We ran r²SCAN on the (001) surface of Mg2AgSn (P4/mmm) (ending in half a plane of Sn over Mg) and found that its surface energy is 0.54 J/m^2. When the (10-10) surface of Y2Pt4InGa (P-3m1) (3.8 Å film) is calculated with r²SCAN, the surface energy is 1.81 J/m^2. When Na2 O6 Ru1 Sb1(0001) (R-3, rhombohedral) is calculated with r²SCAN, the surface energy is 0.36 J/m^2. We ran r²SCAN on Rh3 V5(112) (P-4m2, tetragonal) and found that its surface energy is 2.78 J/m^2. We ran r²SCAN on Ag3 Ca5(001) (I4/mcm, tetragonal) (a half-occupied layer of Ag termination above 2 Ca) and found that its surface energy is 0.56 J/m^2. When Be1 Ge1 N2(120) (Pna21, orthorhombic) is calculated with r²SCAN, the surface energy is 2.09 J/m^2. We ran r2SCAN+rVV10 on C8H11NO7(01-1) (P-1, triclinic) (H termination above O, a half-occupied layer of H, a half-occupied layer of H, H, NHO, H2O and H3O) and found that its surface energy is 0.23 J/m^2. We ran r2SCAN+SOC on Ca1 P1 Pt1(11-20) (P63/mmc, hexagonal) (slab thickness = 8.0 Å) (remark: doubtful: it includes the strain energy of another functional's geometry) and found that its surface energy is 1.27 J/m^2.